Simulation summary

formula & space group & method & result \\
\hline
Mg2Si & Cmcm & GGA-PBE & unit-cell volume 232.0 Å³; number of atoms in the cell 12 \\
AgW3 & Pm-3m & GGA-PBEsol & unit-cell volume 62.54 Å³; number of atoms in the cell 4 \\
Ta2CaN2 & R-3m & r²SCAN & unit-cell volume (hexagonal axes) 201.2 Å³; number of atoms in the cell 15; volume per atom 13.41 Å³ \\
Y3ScO6 & R-3 & PET-OMat-S (machine-learned potential) & unit-cell volume (hexagonal axes, Z = 6) 859.5 Å³; volume per atom 14.32 Å³ \\